DFT results

At the r2SCAN level, orthorhombic Cu2GeSSe2 (Cmc2_1, no. 36) shows a volume of the unit cell (24 atoms) of 489.6 Å³ and a volume per atom of 20.40 Å³.
According to PBE, SrHoNi4C7 (P63mc) has a unit cell volume (26 atoms) of 305.5 Å³.
According to PBEsol, cubic Mn3FeAu8Zn4 (Pm-3m, no. 221) has a conventional cell volume (16 atoms) of 244.2 Å³.
According to r2SCAN, hexagonal ZnMoN2 (P6_3/mmc, no. 194) has a volume of the unit cell (Z = 2) of 78.16 Å³.
At the r2SCAN level, Ti3Sn (Cmcm) shows a unit-cell volume (16 atoms) of 284.8 Å³.
At the PBEsol level, tetragonal BaCaHf2O6 (I-42m, no. 121) shows a volume of the unit cell of 270.1 Å³ and a number of formula units Z of 2.
At the PET-OMAD-S (machine-learned potential) level, Cd2STe (R3m) shows a volume of the unit cell (hexagonal axes, 12 atoms) of 350.8 Å³.
According to r2SCAN, tetragonal ordered In0.6Al0.4As (I-4m2, no. 119) has a cell volume V (20 atoms) of 521.8 Å³ and a volume per atom of 26.09 Å³.
At the r2SCAN level, monoclinic Li2TlInI4 (P2/m, no. 10) shows a unit cell volume (8 atoms) of 277.7 Å³.
At the SevenNet-l3i5 (machine-learned potential) level, cubic TiGe (F-43m, no. 216) shows a unit-cell volume (Z = 4) of 206.6 Å³.
At the r2SCAN+rVV10 level, tetragonal PtBi4 (P4/nbm, no. 125) shows a unit cell volume of 279.6 Å³ and a number of atoms in the cell of 10.
According to r2SCAN, rhombohedral SrAg2Al (R-3m, no. 166) has a unit cell volume (hexagonal axes) of 296.2 Å³ and a number of atoms in the cell of 12.
At the CHGNet 0.3.0 (machine-learned potential) level, LaTaSbO6 (P312) shows a volume of the unit cell (9 atoms) of 135.4 Å³.
According to r2SCAN, Mg2NiCu (P4/mmm) has a volume of the unit cell of 57.72 Å³ and a number of atoms in the cell of 4.
At the SCAN level, tetragonal YZrAs (P4/nmm, no. 129) shows a unit cell volume (Z = 2) of 133.6 Å³ and a volume per atom of 22.27 Å³.
According to r2SCAN, monoclinic Ca3Ga4Si2 (C2/m, no. 12) has a unit cell volume of 394.7 Å³ and a number of atoms in the cell of 18.
At the PBE level, monoclinic ordered Sn0.2Si0.3Ge0.5 (Cm, no. 8) shows a cell volume (20 atoms) of 496.0 Å³.
According to rev-vdW-DF2, tetragonal GeSb2Se4 (I-4m2, no. 119) has a volume of the conventional unit cell (14 atoms) of 376.4 Å³.
According to r2SCAN, rhombohedral AgIn2Al (R3m, no. 160) has a volume of the conventional unit cell (hexagonal axes) of 255.0 Å³ and a number of formula units Z of 3.
According to PET-OMat-S+D3(BJ) (machine-learned potential), kesterite-type copper zinc tin sulphide has a unit cell volume (16 atoms) of 312.4 Å³.
At the PBEsol level, tetragonal ZrMnRh2 (P4/mmm, no. 123) shows a unit cell volume of 60.68 Å³ and a number of atoms in the cell of 4.
At the HSE06 level, monoclinic Y4SiPTeSe (P2/m, no. 10) shows a unit-cell volume (8 atoms) of 201.7 Å³.
At the r2SCAN level, cubic FeCo7 (Im-3m, no. 229) shows a volume of the unit cell (16 atoms) of 177.0 Å³.
At the r2SCAN+rVV10 level, MgNi2Bi (P3) shows a volume of the unit cell of 619.9 Å³ and a number of atoms in the cell of 36.
At the r2SCAN level, cubic Zr2AgZn (Fm-3m, no. 225) shows a conventional cell volume (Z = 4) of 312.5 Å³ and a volume per atom of 19.53 Å³.
At the r2SCAN+U level, Ni2O3 (Pbcn) shows a unit cell volume (20 atoms) of 177.0 Å³.
According to PBEsol, orthorhombic CSi3 (Fmm2, no. 42) has a unit cell volume (16 atoms) of 243.8 Å³.
At the rigid-ion Morse (force field) level, GeSiO4 (P-421m) shows a conventional cell volume (12 atoms) of 106.6 Å³.
According to PBEsol, tetragonal CdIn2GeSb4 (I-42m, no. 121) has a unit cell volume of 520.0 Å³, a number of atoms in the cell of 16 and a volume per atom of 32.50 Å³.
According to r2SCAN, Fe6GaSi (R-3m) has a unit-cell volume (hexagonal axes, Z = 3) of 279.4 Å³.
At the r2SCAN+rVV10 level, tetragonal Ga2AlAs3 (I-4m2, no. 119) shows a cell volume (Z = 2) of 271.0 Å³.
According to optB88-vdW, half-Heusler DyNiSb has a unit cell volume of 254.9 Å³ and a number of atoms in the cell of 12.